Simulation summary

Q: What does r2SCAN+rVV10 with HSE06 band edges give for the MgGeP₂(110) [I4̄2d]/InGaO₃(101̄2) [P6₃/mmc] heterojunction?
A: The barrier height for holes going from MgGeP₂ to InGaO₃ is 2.20 eV and the barrier height for electrons going from InGaO₃ to MgGeP₂ is 0.988 eV.

Q: What does r2SCAN+rVV10 with HSE06 band edges give for the NdNbO₄(221̄) [C2/c]/La₃TaO₇(110) [Cmcm] heterojunction (remark: 4f levels left out)?
A: The barrier height for holes going from NdNbO₄ to La₃TaO₇ is -1.08 eV and the barrier height for electrons going from La₃TaO₇ to NdNbO₄ is -0.825 eV.

Q: What does r2SCAN+rVV10 with HSE06 band edges give for Fm-3m CaF2(111) on Pc Ag2ZnSiS4(010)?
A: The barrier height for holes going from CaF₂ to Ag₂ZnSiS₄ is -4.11 eV and the barrier height for electrons going from Ag₂ZnSiS₄ to CaF₂ is 2.41 eV.

Task: estimate the r2SCAN+rVV10 with HSE06 band edges result for the InAs(110) [F4̄3m]/CaCN₂(011̄2) [R3̄m] heterojunction.
Answer: barrier height for holes going from InAs to CaCN₂ 1.28 eV and barrier height for electrons going from CaCN₂ to InAs -3.28 eV

Q: What does r2SCAN+rVV10 with HSE06 band edges give for the CaMg₂As₂(0001) [P3̄m1]/ZrO₂(111) [Fm3̄m] heterojunction?
A: The barrier height for holes going from CaMg₂As₂ to ZrO₂ is 4.59 eV and the barrier height for electrons going from ZrO₂ to CaMg₂As₂ is 1.44 eV.

Q: What does r2SCAN+rVV10 with HSE06 band edges give for R-3m TlSbTe2(10-14) on P42/mnm MgF2(100)?
A: The barrier height for holes going from TlSbTe₂ to MgF₂ is 6.67 eV.

Q: What does r2SCAN+rVV10 with HSE06 band edges give for the Li₃NbO₄(100) [I4̄3m]/KAuO₂(010) [Pmmm] heterojunction?
A: The barrier height for holes going from Li₃NbO₄ to KAuO₂ is -2.87 eV and the barrier height for electrons going from KAuO₂ to Li₃NbO₄ is -0.28 eV.

Q: What does r2SCAN+rVV10 with HSE06 band edges give for the Zn₂V₂O₇(110) [C2/m]/B₆P(101̄1) [R3̄m] heterojunction?
A: The barrier height for holes going from Zn₂V₂O₇ to B₆P is -1.43 eV and the barrier height for electrons going from B₆P to Zn₂V₂O₇ is -1.18 eV.

Task: estimate the r2SCAN+rVV10 with HSE06 band edges result for R-3m AgScO2(11-20) on Pmc21 AlInN2(010) [wurtzite (10-10)], fit 3.
Answer: barrier height for holes going from AgScO₂ to AlInN₂ -0.693 eV and barrier height for electrons going from AlInN₂ to AgScO₂ 0.315 eV

Q: What does r2SCAN+rVV10 with HSE06 band edges give for the AlInAs₂(100) [P4̄m2] [zincblende (110)]/BiOI(001) [P4/nmm] heterojunction?
A: The barrier height for holes going from AlInAs₂ to BiOI is 1.90 eV and the barrier height for electrons going from BiOI to AlInAs₂ is 1.29 eV.

Task: estimate the r2SCAN+rVV10 with HSE06 band edges result for the AlN(112̄0) [P6₃mc]/Ca₂Ta₂O₇(100) [Fd3̄m] heterojunction.
Answer: barrier height for holes going from AlN to Ca₂Ta₂O₇ -0.59 eV and barrier height for electrons going from Ca₂Ta₂O₇ to AlN 1.34 eV

Q: What does r2SCAN+rVV10 with HSE06 band edges give for Pm-3m KMgF3(110) on P42/mnm SnO2(100)?
A: The barrier height for holes going from KMgF₃ to SnO₂ is -2.29 eV and the barrier height for electrons going from SnO₂ to KMgF₃ is 4.66 eV.